1. CuRhMo2 [Pmmm, no. 47]: LDA volume 13.5 A^3/atom
2. Zn2CuTa [P4mm, no. 99]: r2SCAN formation energy -0.04 eV per atom
3. CuYAsO [P4/nmm, no. 129]: r2SCAN V_zz at the Y nucleus 7.32 ×10²¹ V/m², EFG asymmetry parameter η at the Y site 0.00, V_zz at the Cu nucleus 1.28 ×10²¹ V/m², EFG asymmetry parameter η at the Cu site 0.00, abs(C_Q) for Cu 6.80 MHz, highest-frequency Cu NQR line 3.40 MHz
4. VNbCAs [P63mc, no. 186]: r2SCAN average Bader charge of Nb 1.48 e, average Bader charge of V 1.35 e, average Bader charge of C -1.81 e, average Bader charge of As -1.02 e